First-principles data

When CoZrGe in Pnma is calculated with PET-OMat-S (machine-learned potential), the cell volume V is 187.0 Å³ and the number of atoms in the cell is 12.

We ran DFT (PBE) on AlBiPAs in R3m and found that its conventional cell volume (hexagonal axes, Z = 6) is 667.6 Å³.

We ran r2SCAN meta-GGA on Zr2CuSb3 in P-4m2 and found that its volume of the unit cell is 133.2 Å³ and its number of formula units Z is 1.

We ran AM05 on AlLaSe2 in Pmn21 and found that its unit cell volume is 187.3 Å³ and its number of atoms in the cell is 8.